First-principles data

Task: estimate the PET-MAD-S 1.6 (machine-learned potential) result for SnGePb4 (P3m1).
Answer: volume of the unit cell 223.5 Å³, number of formula units Z 1 and volume per atom 37.26 Å³

Task: estimate the HSE06 result for Ti3Ru2Au (P4/mmm).
Answer: volume of the unit cell 91.23 Å³ and number of formula units Z 1